First-principles data

PBEsol gives BaGaHSi [P3m1, no. 156] a volume of the unit cell (4 atoms) of 79.55 Å³ and a volume per atom of 19.89 Å³.